Computed values

formula	space group	method	remark	result
Ni4 Rh1	I4/mmm	HSE06	doubtful: the run may have ended in a false, metastable or unconverged electronic or spin state	total magnetic moment per formula unit 4.58 μB
Hf1 N2 V1	P4/mmm	PBEsol	doubtful; another spin order may be lower	magnetic moment per formula unit 0.59 μB
Pt2Ga3	P-3m1	r2SCAN+rVV10	-	net magnetic moment 0.00 μB per formula unit
B3 O3 S1	P-1	r2SCAN+rVV10	-	total magnetic moment 0.00 μB/formula unit
Co1 Pt2 Zr1	I4/mmm	r2SCAN-L	-	total spin moment 1.56 μB per formula unit
FeBi2	I4/mcm	r2SCAN	other calculations of this phase find no net moment	magnetic moment 2.70 μB/formula unit
Fe2 Sb1	P4/nmm	vdW-DF-cx	other calculations of this phase find no net moment	net magnetic moment 4.84 μB per formula unit
Ca3 O7 Ti2	I4/mmm	HSE06	-	total spin moment 0.00 μB per formula unit
Cr1 Fe2 Pt4	C2/m	r2SCAN	-	magnetic moment per formula unit 4.28 μB
Li1 S2 Sb1	Pnma	rev-vdW-DF2	-	magnetic moment 0.00 μB/formula unit
V4CoOs3	Im-3m	r2SCAN	another spin order may be lower	total spin moment 4.12 μB/formula unit
Mn1 Ti1 Zr6	P-6m2	r2SCAN	another spin order may be lower	total moment μ_tot 4.30 μB per formula unit
Al1 Ca1 Cu2	R-3m	r2SCAN	-	magnetic moment per formula unit 0.00 μB
MoTe3S8	R-3m	HSE06	another spin order may be lower	total magnetization per formula unit 2.00 Bohr magnetons
CsPd5AlS2	P4/mmm	r2SCAN	-	total magnetic moment per formula unit 0.00 μB
Nb1 Rh1	P2/m	r2SCAN	-	total magnetic moment per formula unit 0.00 μB
BFO	R3c	PBE+U	not the ground state	magnetic moment per formula unit 5.0 μB
Fe2 Ni1 Pd3 Pt2	Pmm2	LDA	another spin order may be lower	magnetic moment 7.64 μB per formula unit
Ba2 Ni1 O6 Pt1	Fm-3m	PBEsol	-	net moment per formula unit 2.33 μB
Co1 Mn2 Ni1	Pmmm	LDA	-	magnetic moment per formula unit 0.00 μB
Mo1 N2 Sn1	P-3m1	r2SCAN+rVV10	-	total moment μ_tot 0.00 μB per formula unit
YPdIn2	Cmcm	r2SCAN	-	total magnetic moment per formula unit 0.00 μB
F5 Li1 Na4	C2/m	r2SCAN	-	total spin moment 0.00 μB per formula unit
LiFeCr4S8	F-43m	r2SCAN	-	net magnetic moment 7.0 μB per formula unit
hexagonal Ce3Al	-	HSE06+D3	-	magnetic moment per formula unit 4.14 μB
In1 Pd1	P213	PBEsol	-	total spin moment 0.00 μB/formula unit
B4 Pa1	P4/mbm	r2SCAN	-	net moment 0.00 μB/formula unit
Cu3 Ni3 Ti2	R32	r2SCAN	-	magnetic moment 0.00 μB/formula unit
Mg9 Pt4 Sc11	Cmmm	r2SCAN	-	magnetic moment per formula unit 1.19 μB
TaZrTi2O8	Cmm2	WC	another spin order may be lower	net magnetic moment 0.93 μB per formula unit
Br6 Mn1 Ti2	P-31m	r2SCAN+U+rVV10	-	total moment μ_tot 0.00 μB per formula unit
Cs5 Gd1 O4	P-1	r2SCAN	the magnetic order is undecided	magnetic moment 7.0 μB per formula unit